Calculated properties

InCsCl$_2$ (C2/m, no. 12) by r2SCAN+rVV10 → EFG tensor eigenvalue V$_{zz}$ for Cs 3.09 ×10²¹ V/m², Cs quadrupolar asymmetry parameter η$_Q$ 0.05, magnitude of the Cs quadrupole coupling constant 0.257 MHz, highest Cs NQR frequency 0.055 MHz, EFG tensor eigenvalue V$_{zz}$ for In -12.0 ×10²¹ V/m², In quadrupolar asymmetry parameter η$_Q$ 0.41
CrVO2Cl2 (Pmm2) by r2SCAN+U+rVV10 → EFG tensor eigenvalue V$_{zz}$ for Cr -4.12 ×10²¹ V/m², Cr quadrupolar asymmetry parameter η$_Q$ 0.13, magnitude of the Cr quadrupole coupling constant 14.9 MHz, highest Cr NQR frequency 7.49 MHz, EFG tensor eigenvalue V$_{zz}$ for V -6.55 ×10²¹ V/m², V quadrupolar asymmetry parameter η$_Q$ 0.26